Simulation summary

We ran r²SCAN+U on DyMnO3 (space group Pnma) and found that its Curie temperature without 4f moments is 98 K, its mean field temperature without 4f moments is 157 K, its Curie Weiss temperature without 4f moments is 157 K, its magnon bandwidth is 42 meV, its spin wave stiffness is 36 meV Å² and its exchange stiffness is 1.0 pJ/m. When Mn1 Pd7 Te2 (space group I4/mmm) is calculated with DFT-r2SCAN, the net moment is 0.48 μB/atom. When the indium germanate(100) surface (space group Fd-3m) is calculated with DFT-r2SCAN, the surface energy is 1.55 J/m2. We ran DFT-r2SCAN on MnPt2Au (space group I4/mmm) and found that its states at the Fermi level per eV per atom of its element (Mn 3d) is 0.28, its states at the Fermi level per eV per atom of its element (Pt 5d) is 0.44 and its states at the Fermi level per eV per atom of its element (Au 5d) is 0.18. We ran DFT-HSE06 on Cl3 Cs1 Mo1 O2 (space group Imma) and found that its computed least direct gap is 2.88 eV and its computed band gap with spin-orbit coupling is 2.88 eV. We ran DFT-r2SCAN on Al1 Cu2 Ga1 S2 Se2 (space group C2) (at T = 300 K) and found that its lattice thermal conductivity (a) is 6.1 W/(m K), its lattice thermal conductivity (b) is 6.3 W/(m K) and its lattice thermal conductivity (c) is 6.7 W/(m K). We ran DFT-r2SCAN on Ga1 La1 Mg2 Si1 (space group I4mm) and found that its volume is 22.2 Å³/atom. When CaGe(BO3)2 (space group C2/c) is calculated with DFT-HSE06, the computed least direct gap is 6.66 eV and the computed band gap with spin-orbit coupling is 6.49 eV. When Ga1 Ru2 Sn1 (space group Fm-3m) is calculated with DFT-r2SCAN, the energy of formation is -0.21 eV/atom. When a neutral S vacancy (site 4 of 8) in Hf2TiSnS8 (space group P3m1) (36-atom cell) is calculated with r²SCAN+D3(BJ), the mean outward shift of the defect site's first shell of neighbours is 0.373 Å and the largest shift of a host atom is 0.393 Å. When Ni2Au2In (space group P4/mbm) is calculated with DFT-r2SCAN, the volume is 15.7 Å³/atom. We ran HSE06 + spin-orbit coupling on conduction electrons in Hf1 O9 Si3 Sr1 (space group P-6c2) and found that its Seebeck coefficient at 600 K (doping 1e+18 per cm³) is -494 μV/K, its Seebeck coefficient at 600 K (doping 1e+19 per cm³) is -298 μV/K and its Seebeck coefficient at 600 K (doping 1e+20 per cm³) is -125 μV/K.